Simulation summary

We ran r2SCAN+rVV10, harmonic on Bi4(P2Se6)3 (P2_1/c) and found that its r2SCAN-calculated lowest optical vibrational frequency at Γ (minus sign for imaginary modes) is 16 cm⁻¹, its frequency of the top phonon branch at Γ at the r2SCAN level, ignoring LO-TO splitting is 479 cm⁻¹, its lowest cell-doubling phonon frequency (r2SCAN, negative if imaginary) is 10 cm⁻¹, its frequency of the most unstable phonon mode from r2SCAN (negative, or 0 if all modes are stable) is 0 cm⁻¹, its r²SCAN maximum phonon frequency ω_max is 479 cm⁻¹ and its r²SCAN mean phonon frequency is 174 cm⁻¹. We ran r2SCAN, harmonic on WAl3 (P6_3/mmc) and found that its r2SCAN-calculated lowest optical vibrational frequency at Γ (minus sign for imaginary modes) is -155 cm⁻¹, its frequency of the top phonon branch at Γ at the r2SCAN level, ignoring LO-TO splitting is 388 cm⁻¹, its lowest cell-doubling phonon frequency (r2SCAN, negative if imaginary) is -81 cm⁻¹, its frequency of the most unstable phonon mode from r2SCAN (negative, or 0 if all modes are stable) is -155 cm⁻¹ and its r²SCAN maximum phonon frequency ω_max is 388 cm⁻¹. We ran r2SCAN, harmonic on Sr2La2Cr3MoO12 (C2/m) and found that its r2SCAN-calculated lowest optical vibrational frequency at Γ (minus sign for imaginary modes) is 55 cm⁻¹, its frequency of the top phonon branch at Γ at the r2SCAN level, ignoring LO-TO splitting is 790 cm⁻¹, its lowest cell-doubling phonon frequency (r2SCAN, negative if imaginary) is -15 cm⁻¹, its frequency of the most unstable phonon mode from r2SCAN (negative, or 0 if all modes are stable) is -15 cm⁻¹ and its r²SCAN maximum phonon frequency ω_max is 790 cm⁻¹. We ran r2SCAN, harmonic on K2Hf3O6(O2) (P21/m) and found that its r2SCAN-calculated lowest optical vibrational frequency at Γ (minus sign for imaginary modes) is 64 cm⁻¹, its frequency of the top phonon branch at Γ at the r2SCAN level, ignoring LO-TO splitting is 938 cm⁻¹, its lowest cell-doubling phonon frequency (r2SCAN, negative if imaginary) is 22 cm⁻¹, its frequency of the most unstable phonon mode from r2SCAN (negative, or 0 if all modes are stable) is 0 cm⁻¹, its r²SCAN maximum phonon frequency ω_max is 940 cm⁻¹ and its r²SCAN mean phonon frequency is 322 cm⁻¹.